Computed values

compound & space group & theory & remark & result \\
\hline
V$_{12}$O$_{29}$ & #12 & Meep, on r2SCAN & - & wire-grid extinction ratio at 365 nm 9.9 dB; wire-grid transmittance at 365 nm 79 % \\
Ag$_{6}$PbSnGe$_{6}$Si$_{2}$P$_{12}$ & #8 & Meep, on r2SCAN with the gap of HSE06 & a lower bound & wire-grid extinction ratio at 365 nm 67.6 dB \\
Mo$_{2}$Os$_{2}$N & #187 & Meep, on r2SCAN & - & wire-grid extinction ratio at 365 nm 46.0 dB; wire-grid transmittance at 365 nm 61 % \\
LiNi$_{2}$O$_{4}$ & #212 & Meep, on r2SCAN+U with the gap of HSE06 & - & wire-grid extinction ratio at 365 nm 12.4 dB; wire-grid transmittance at 365 nm 78 % \\